Calculated properties

At the r2SCAN level, Sr₃Re₂O₉ in R-3m shows a volume per atom of 12.6 A^3/atom. At the r2SCAN level, BiTeS in C2/m (remark: doubtful: it includes the strain energy of another functional's geometry) shows a heat of formation of -0.26 eV atom⁻¹. According to r2SCAN, Pt₆Zn₃Ga in P2₁/m has a volume per atom of 14.6 A^3/atom. At the r2SCAN level, BaSi₇N₁₀ in Pc shows a C46 of -15.6 GPa. According to r2SCAN+rVV10 and r2SCAN, La₃MgAlSe₇ in P6₃ has a longitudinal e_max of 1.48 C m⁻², a maximum longitudinal piezoelectric strain coefficient of 57.5 pC/N, a max. shear d coefficient of 62.1 pC/N, a hydrostatic piezoelectric strain coefficient (magnitude) of 12.7 pC/N, a maximum longitudinal piezoelectric voltage coefficient g_33* of 219 mV m/N and a largest electromechanical coupling k_t² of 18.0 %. At the r2SCAN with spin–orbit coupling level, KCuHfSe₂S in Cmcm shows a SOC-induced valence-band spin splitting of 0.00 meV, an α (VB spin splitting) of 0.00 eV Å, a SOC-induced conduction-band spin splitting of 0.00 meV and a spin-splitting parameter α of the conduction band of 0.00 eV Å. According to r2SCAN with HSE06 band edges, O vacancy in BaHf(PO4)2 in P-3m1 (site 2d at 1/3 2/3 0.06, in the growth that favours it most) (remark: further charges may be stable; The perfect crystal gains by a distortion that a defect or a carrier set off in another calculation, so it is probably unstable at 0 K, and these numbers are for the undistorted form; From another starting structure this defect rearranged the whole cell, so a lower form exists, its energies are upper limits, and its levels may be wrong) has an E_form (E_F at midgap) of 0.89 eV. At the PET-OMat-S (machine-learned potential) level, RbKSe in F-43m shows a lowest zone-centre optic mode frequency (negative when imaginary) of 93.36 cm^-1, an orientation-averaged phonon thermal conductivity at 300 K of 1.148 W/mK and a lattice thermal conductivity (κ_xx + κ_yy + κ_zz)/3 at 300 K with one isotope per element of 1.153 W/mK. At the r2SCAN level, Zr₃C₂ in R-3c shows a lattice constant a of 5.748 Å, a cell length c of 16.23 Å, a mass per unit volume of 6.385 g/cc and a ⟨d_NN⟩ of 2.320 Å. According to r2SCAN+rVV10, Mg₂Ga₂Se₂S₃ in P-3m1 has a modulus of hydrostatic compression of 39.5 GPa. According to r2SCAN, an InTaO₃(001) slab in C2/m (remark: may be polar) has a specific surface energy of 0.67 J/m^2. According to r2SCAN, YFeB4 in Pbam (remark: the magnetic order is undecided) has a maximum local magnetic moment of 1.62 Bohr magnetons, a saturation magnetisation μ_0M_s of 0.00 T, a magnitude of the spin polarization at the Fermi level of 0.00 % and an energy by which FM order is favored over the best competing order of 0.0 meV per magnetic atom.